Ti2Mo5 intermetallic in #166; MACE-MPA-0 (machine-learned potential); volume of the conventional unit cell (hexagonal axes, 21 atoms) 332.9 Å³
NaHgAsS4 in I-4; r2SCAN+rVV10; cell volume V 327.5 Å³; number of formula units Z 2
potassium titanium sulfide (K3TiS4) in #25; r2SCAN+rVV10; cell volume V (Z = 2) 433.1 Å³
yttrium manganese fluoride (YMnF6) in #225; LDA; cell volume (32 atoms) 524.4 Å³; volume per atom 16.39 Å³
Ti in Fm-3m; PBEsol; unit cell volume 66.40 Å³; number of atoms in the cell 4; volume per atom 16.60 Å³
MnPdAs in P4/nmm; PBE; volume of the conventional unit cell (Z = 2) 97.68 Å³
silver copper thallium sulfide (AgCuTl2S4) in #121; PET-MAD-S 1.6 (machine-learned potential); cell volume (Z = 2) 381.2 Å³
sodium bismuth telluride (NaBi2Te4) in #166; r2SCAN+rVV10; unit cell volume (hexagonal axes, Z = 3) 693.0 Å³
HfSe2Br2 in #12; rVV10; volume of the conventional unit cell 551.9 Å³; number of formula units Z 4
Mo3Al intermetallic in #71; EAM (force field); cell volume V (Z = 2) 129.0 Å³
Zn2CrS4 in I-42m; r2SCAN+rVV10; conventional cell volume 303.5 Å³; number of formula units Z 2
AsP in #160; rev-vdW-DF2; volume of the conventional unit cell (hexagonal axes, Z = 3) 115.7 Å³
Sc5As3Se3 in #25; r²SCAN; volume of the conventional unit cell 329.0 Å³; number of atoms in the cell 11
cesium lanthanum zirconium oxide (CsLaZr2O6) in #38; PBE; unit cell volume 299.5 Å³; number of atoms in the cell 20
ordered Ta0.75Nb0.25Rh in #139; MS1; unit cell volume 247.1 Å³; number of atoms in the cell 16; volume per atom 15.44 Å³
calcium ruthenium oxide (CaRu2O5) in #62; HSE06; cell volume 342.4 Å³; number of formula units Z 4
SiP (silicon monophosphide) in #166; MACE-MPA-0+D3(BJ) (machine-learned potential); volume of the conventional unit cell (hexagonal axes) 239.9 Å³; number of formula units Z 6
ordered Mg3In0.5Ga0.5 in #12; r²SCAN; conventional cell volume 341.1 Å³; number of atoms in the cell 16; volume per atom 21.32 Å³
InGa5Te6 in Cm; r2SCAN+D3(BJ); unit cell volume (Z = 2) 753.1 Å³
TaIrGa5 intermetallic in #123; r2SCAN+SOC; cell volume (Z = 1) 114.2 Å³; volume per atom 16.31 Å³
PtIrGe2Si2 in #12; PBEsol; unit cell volume (Z = 2) 198.6 Å³; volume per atom 16.55 Å³
barium indium aluminum silicide (BaInAlSi) in #31; r²SCAN; cell volume V 1757 Å³; number of formula units Z 16
CdCl2 (cadmium dichloride) in #166; LDA; unit cell volume (hexagonal axes, 9 atoms) 208.1 Å³
TiZrSrBaO6 in #25; PBEsol; unit cell volume 133.9 Å³; number of formula units Z 1
yttrium scandium nitride (YSc5N6) in #12; PBE; cell volume 290.2 Å³; number of formula units Z 2
In3GaSb2Bi2 in C2; r²SCAN; unit cell volume (16 atoms) 562.4 Å³
La6YCd in P-6; r²SCAN; conventional cell volume (Z = 1) 277.4 Å³
cesium calcium copper fluoride (Cs2CaCu3F12) in #166; r²SCAN; cell volume (hexagonal axes) 846.7 Å³; number of formula units Z 3
CuZrF6 in P-1; r²SCAN; volume of the unit cell 114.3 Å³; number of formula units Z 1
chalcopyrite CdGeAs2 in I-42d; r²SCAN; conventional cell volume 404.9 Å³; number of atoms in the cell 16
scandium hafnium silicide (ScHfSi2) in #38; r²SCAN; volume of the unit cell (Z = 2) 139.0 Å³
PtB (platinum monoboride) in #141; r2SCAN-L; unit cell volume 178.8 Å³; number of formula units Z 8